According to r²SCAN+U, ScWMoO6 (space group P-31c) (for T = 300 K) has a median MFP of heat-carrying phonons of 110 nm, a thermal-conductivity-weighted median phonon group velocity of 3.3 km/s and a median τph (heat carriers) of 31 ps.